| Crystal | Symmetry | Method | Unit-cell volume [Å³] | Number of atoms in the cell |
|---|---|---|---|---|
| Nb-Mo-Au compound Nb2MoAu | Ama2, No. 40 | r²SCAN | 273.3 | 16 |